Computed values

Task: estimate the r2SCAN+rVV10 result for AgMg2GaSe4 (space group I-42m).
Answer: occupied Se 4p band center relative to the valence band maximum -2.20 eV

Q: What does r2SCAN+rVV10 give for Li4Sc3NpTe8 (space group R-3m)?
A: The occupied Te 5s band center relative to the valence band maximum is -11.17 eV, the occupation n_5p per Te atom is 4.8 and the occupied Te 5p band center relative to the valence band maximum is -2.79 eV.

Q: What does DFT-r2SCAN give for As$_2$La (space group Cc)?
A: The occupied As 4p band center relative to the valence band maximum is -2.32 eV.

Q: What does DFT-r2SCAN give for TlFe2Se2 (space group Cmcm)?
A: The occupied Se 4p band center relative to the valence band maximum is -4.29 eV.

Task: estimate the r2SCAN+rVV10 result for CsSb$_2$Se$_4$ (space group P-1).
Answer: occupied Se 4p band center relative to the valence band maximum -2.41 eV

Q: What does r2SCAN+rVV10 give for RbLiUS3 (space group Cmcm)?
A: The occupied S 3p band center relative to the valence band maximum is -2.68 eV.

Q: What does r2SCAN+rVV10 give for FeIn$_2$Se$_3$Te (space group P1)?
A: The occupied Te 5s band center relative to the valence band maximum is -11.20 eV, the occupation n_5p per Te atom is 4.4, the occupied Te 5p band center relative to the valence band maximum is -2.61 eV, the occupation n_4p per Se atom is 4.6 and the occupied Se 4p band center relative to the valence band maximum is -3.11 eV.

Task: estimate the r2SCAN+rVV10 result for Cs$_3$S$_6$Sr$_2$U (space group C2/m).
Answer: occupied S 3p band center relative to the valence band maximum -1.62 eV